First-principles data

Crystal  Symmetry  Method  Remark  Net moment [μB/formula unit]
BiTl<sub>2</sub>SbTe<sub>4</sub>  #10  r²SCAN+rVV10  -  0.00
GaSi3N5  C2/m  DFT (r2SCAN)  -  0.00
Mn-Pd compound MnPd<sub>5</sub>  #65  DFT (r2SCAN)  -  5.63
Al<sub>3</sub>CP<sub>3</sub>ON<sub>6</sub>  #174  DFT (r2SCAN)  -  0.00
Cu<sub>2</sub>MnHfS<sub>4</sub> (copper manganese hafnium sulfide)  #121  LDA+U  -  0.00
Pt<sub>2</sub>CuGe (platinum copper germanide)  #139  DFT (r2SCAN)  -  0.00
Ag2NbO3  C2/m  DFT (r2SCAN)  -  0.00
CuCl<sub>3</sub> (copper chloride)  #12  EV93  -  0.00
SrCuZnF<sub>7</sub> (strontium copper zinc fluoride)  #14  r²SCAN+U  -  0.00
In<sub>3</sub>VO<sub>6</sub> (indium vanadium oxide)  #148  r²SCAN+U  the magnetic order is undecided  2.0
Li<sub>3</sub>Na<sub>2</sub>Si<sub>2</sub>H<sub>13</sub>  #150  DFT (r2SCAN)  -  0.00
O′3-type Na<sub>3</sub>SbCo<sub>2</sub>O<sub>6</sub>  -  DFT (r2SCAN)  -  6.0
red bronze KMo3O9  C2/m  r²SCAN+U  in its own antiferromagnetic order  0.00
Co-Ag compound Co<sub>2</sub>Ag  #139  DFT (PBEsol)  another spin order may be lower  3.23
RaBi<sub>2</sub>Te<sub>4</sub> (radium bismuth telluride)  #166  r²SCAN+rVV10  -  0.00
LiAlTe<sub>2</sub> (lithium aluminum telluride)  #33  hybrid DFT (HSE06)  -  0.00